With r2SCAN+U, we obtain for Ba2Fe2O5 (P4/mmm) a net spin moment of 0.00 Bohr magnetons per atom.
With HSE06, we obtain for Fe2RuCd3 (P4/mmm, tetragonal) a volume per atom of 17.0 Å³/atom.
With r2SCAN+SOC, we obtain for In2GeSe (I-42d) (remark: The undoped crystal's own electrons and holes change the coefficient by 10 μV/K or more up to 10¹⁸ per cm³ at 300 K, up to 10¹⁹ at 600 K and up to 10²⁰ at 900 K, and the second set's often at heavier doping and lower temperature too. Those values, of which some even have their sign reversed, hang on the gap, and on giving electrons and holes the same relaxation time. r2SCAN usually makes a gap too narrow. HSE06 gives these bands a gap of 0.43 eV) an undoped Seebeck coefficient α at room temperature (scattering rate ∝ DOS) of -174 μV/K, an undoped Seebeck coefficient α at 600 K (scattering rate ∝ DOS) of -68 μV/K and an undoped Seebeck coefficient α at 900 K (scattering rate ∝ DOS) of -44 μV/K.
With PBEsol+DMFT at 600 K with a fixed double counting, we obtain for TiVAs2 (P21/m, monoclinic) (double counting: fixed, bands: pbesol, kelvin: 600) a DMFT magnetic-ion character of the band-edge states (lesser of the two edge values, 0 if there is no gap or a broad band defines it) of 0.00 %.
With r2SCAN+U, we obtain for MgInVO4 (P4122, tetragonal) an O 2p electron count per atom (filled states) of 5.1 and a mean energy of the filled oxygen 2p states measured from the valence band edge of -3.94 eV.
With r2SCAN, we obtain for MgHg6Te7 (R3m) a minimum optical phonon frequency ω_min at the Γ point (imaginary modes negative) of 13.04 cm^-1.
With r2SCAN, we obtain for TiNbMoZn (P4mm, tetragonal) a main component Vzz of the EFG tensor at Ti of 0.78 ×10²¹ V/m², a titanium electric field gradient (EFG) asymmetry parameter of 0.00, a Ti quadrupolar coupling constant CQ (absolute value) of 4.66 MHz, a highest Ti NQR frequency of 0.999 MHz, a main component Vzz of the EFG tensor at Nb of 4.41 ×10²¹ V/m² and a niobium electric field gradient (EFG) asymmetry parameter of 0.00.
With r2SCAN, we obtain for FeCo2Pt (I4/mmm) a volume per atom of 12.4 Å³/atom.
Calculations on V2PtC (R-3m) with r2SCAN yield a C11 of 446 GPa, a C12 of 157 GPa, a C13 of 153 GPa, a C33 of 496 GPa, a C44 of 108 GPa and a C14 of 34.6 GPa.
With r2SCAN+rVV10, we obtain for Sn3TeSe3 (P21/m, monoclinic) a main component Vzz of the EFG tensor at Te of -18.8 ×10²¹ V/m² and a tellurium electric field gradient (EFG) asymmetry parameter of 0.31.
With r2SCAN+rVV10, we obtain for La4ZrAs5 (I4, tetragonal) a C16 of -22.7 GPa.
When EuS (Fm-3m) is measured, the zone-centre LO phonon is 266.5 cm⁻¹ (cubic, IR measurement). With AM05, we obtain for rock-salt EuS (Fm-3m, cubic) (remark: the same as its TO mode, since it is a metal in this method) a longitudinal-optical (LO) phonon frequency at the Brillouin zone center of 216 cm^-1.